Calculated properties

| crystal | space group | functional | computed E_gap with SO coupling [eV] |
|---|---|---|---|
| Ag3 Au4 Pd2 | C2/m, no. 12 | r2SCAN | 0.00 |
| Cu1 I3 | P-1, no. 2 | r2SCAN+rVV10 | 0.00 |